r2SCAN+DMFT at 600 K with a fixed double counting predicts that Ti2Co2NiCuZnIn (P4/nmm) (double counting: fixed, bands: r2scan, kelvin: 600) has a magnetic ions' share of the states at the poorer edge of the gap by DMFT, taken as 0 if there is no gap or a wide band sets it of 0.00 % and an electronic heat capacity coefficient by DMFT of 25.6 mJ/(mol K²). PBEsol+DMFT at 600 K with a fixed double counting predicts that Ti7Sn3H2 (Cmmm) has a magnetic ions' share of the states at the poorer edge of the gap by DMFT, taken as 0 if there is no gap or a wide band sets it of 0.00 % and an electronic heat capacity coefficient by DMFT of 33.5 mJ/(mol K²). r2SCAN+DMFT at 600 K with a fixed double counting gives Ti$_5$GeSi$_2$ (No. 63) (double counting: fixed, bands: r2scan, kelvin: 600) a magnetic ions' share of the states at the poorer edge of the gap by DMFT, taken as 0 if there is no gap or a wide band sets it of 0.00 % and an electronic heat capacity coefficient by DMFT of 11.92 mJ/(mol K²). r2SCAN+DMFT at 600 K with a fixed double counting predicts that Ti$_3$NbIn$_2$C$_2$ (No. 156) has a magnetic ions' share of the states at the poorer edge of the gap by DMFT, taken as 0 if there is no gap or a wide band sets it of 0.00 % and an electronic heat capacity coefficient by DMFT of 4.64 mJ/(mol K²).